Calculated properties

Within HSE06 hybrid DFT, MnSe (Cmcm, #63) (remark: not the ground state) is found to have a maximum atom-resolved spin moment of 4.553 Bohr magnetons.